First-principles data

cesium potassium copper arsenide (CsK4CuAs2) (#194)
functional: r2SCAN+rVV10 shifted to the HSE06 gap
theoretical onset above band gap: 0.67 eV
onset of direct absorption at 10 per μm: 2.18 eV
direct absorption at 589 nm: 7.9 per μm
efficiency of an ideal solar cell 0.5 μm thick by direct absorption: 18.6 %